DFT results

- YPtSb (Pnma): r2SCAN meta-GGA magnetic moment 0.00 μB per formula unit
- Mn13Pt6Sb13 (R3): r2SCAN meta-GGA magnetic moment 53.05 μB per formula unit
- LaIrI (P-3m1): HSE06+D3 magnetic moment 0.00 μB per formula unit
- SrMn2O3 (Cmmm): revPBE (remark: another spin order may be lower) magnetic moment 6.88 μB per formula unit
- IrRu (Pm-3m): HSE06 hybrid DFT (remark: another spin order may be lower) magnetic moment 3.13 μB per formula unit
- Fe3Cd (Pm-3n): DFT (PBEsol) (remark: another spin order may be lower) magnetic moment 7.11 μB per formula unit
- CrAg2Au8 (P-1): r2SCAN meta-GGA magnetic moment 0.00 μB per formula unit
- NiZrTe5 (Cmcm): r²SCAN+rVV10 magnetic moment 0.00 μB per formula unit
- NaGd2WO6 (C2/m): r²SCAN+U magnetic moment 0.00 μB per formula unit
- GeSi2P4 (I4/m): r2SCAN meta-GGA magnetic moment 0.00 μB per formula unit
- CoCu12 (Im-3): DFT (PBEsol) magnetic moment 0.00 μB per formula unit
- Ba2HfZrN4 (Pmma): r2SCAN meta-GGA magnetic moment 0.00 μB per formula unit
- gittinsite (CaZrSi2O7): HSE06 hybrid DFT magnetic moment 0.00 μB per formula unit
- chalcopyrite magnesium germanium diarsenide: HSE06 hybrid DFT magnetic moment 0.00 μB per formula unit
- YTa7O19 (P-6c2): r2SCAN meta-GGA magnetic moment 0.00 μB per formula unit
- NaY3Sc4Si3Te (P4/nmm): r2SCAN meta-GGA (remark: the magnetic order is undecided) magnetic moment 0.93 μB per formula unit
- NaHf4B6Bi2 (P-3m1): r2SCAN meta-GGA magnetic moment 0.00 μB per formula unit
- VCO4 (Cmm2): r²SCAN+D4 magnetic moment 0.00 μB per formula unit
- MgTeCl6 (P-31m): r²SCAN+rVV10 magnetic moment 0.00 μB per formula unit
- RbFe2S3 (Cmcm): DFT (PBE) magnetic moment 0.00 μB per formula unit
- Ca2FeNbO6 (Amm2): DFT (PBE) (remark: another spin order may be lower) magnetic moment 3.50 μB per formula unit
- Gd3Rb2TlS6 (C2/m): DFT (PBEsol) (remark: another spin order may be lower) magnetic moment 21.0 μB per formula unit
- SrCdPb (P63mc): r2SCAN meta-GGA magnetic moment 0.00 μB per formula unit
- CoTiCu2 (Pmmm): DFT (PBEsol) magnetic moment 0.30 μB per formula unit